Calculated properties

Task: estimate the r2SCAN result for rhombohedral MgZrB2O6 (No. 148) (at 300 K).
Answer: median mean free path of heat-carrying phonons 32 nm, median phonon group velocity (heat-carrying modes) 3.9 km/s and median phonon scattering time for heat-carrying modes 6.5 ps

Q: What does r2SCAN give for cubic Mg2Si (magnesium silicide) (No. 225) (at 300 K)?
A: The median mean free path of heat-carrying phonons is 27 nm, the median phonon group velocity (heat-carrying modes) is 4.3 km/s and the median phonon scattering time for heat-carrying modes is 5.4 ps.

Task: estimate the r2SCAN+rVV10 result for anti-PbCl2-type rubidium telluride (at 300 K).
Answer: median mean free path of heat-carrying phonons 3.8 nm, median phonon group velocity (heat-carrying modes) 1.1 km/s and median phonon scattering time for heat-carrying modes 3.4 ps

Task: estimate the r2SCAN result for Pd2In3 (P-3m1) (at 300 K).
Answer: median mean free path of heat-carrying phonons 21 nm, median phonon group velocity (heat-carrying modes) 1.9 km/s and median phonon scattering time for heat-carrying modes 8.8 ps